Ti₂CSe (R3m) was studied in r2SCAN, where its σ_abs/V for a small spherical nanoparticle in water at λ = 400–700 nm equals 13 μm²/μm³ and its σ_abs/V for a small spherical nanoparticle in water at λ = 700–1350 nm equals 5.7 μm²/μm³.
Within r2SCAN, ZrNi (Pmma) is found to have a σ_abs/V for a small spherical nanoparticle in water at λ = 400–700 nm of 13 μm²/μm³ and a σ_abs/V for a small spherical nanoparticle in water at λ = 700–1350 nm of 5.0 μm²/μm³.
CaLa₂O₂ (I4/mmm) was studied in r²SCAN+rVV10, where its σ_abs/V for a small spherical nanoparticle in water at λ = 400–700 nm equals 31 μm²/μm³ and its σ_abs/V for a small spherical nanoparticle in water at λ = 700–1350 nm equals 24 μm²/μm³.
Sc₈GaS₄ (I4/m) was studied in r2SCAN, where its σ_abs/V for a small spherical nanoparticle in water at λ = 400–700 nm equals 22 μm²/μm³ and its σ_abs/V for a small spherical nanoparticle in water at λ = 700–1350 nm equals 7.5 μm²/μm³.